{"compound": "Ti₆Al₂C", "space_group": "Fm3̄m", "method": "r2SCAN meta-GGA", "EFG tensor eigenvalue Vzz for Ti [×10²¹ V/m²]": -7.85, "quadrupole asymmetry parameter for titanium": 0.00, "magnitude of the Ti quadrupole coupling constant [MHz]": 46.9, "highest nuclear quadrupole resonance frequency of titanium [MHz]": 10.0, "EFG tensor eigenvalue Vzz for Al [×10²¹ V/m²]": 0.00, "EFG tensor eigenvalue Vzz for C [×10²¹ V/m²]": 0.00}
{"compound": "Pb(100) (Fm3̄m) contact on BaTiF₆(112̄0) (R3̄m)", "method": "r²SCAN+rVV10 with HSE06 band edges", "remark": "this method failed a lab check: a barrier's change between two metals on one substrate", "φBn [eV]": 0.600, "φBp [eV]": 6.04}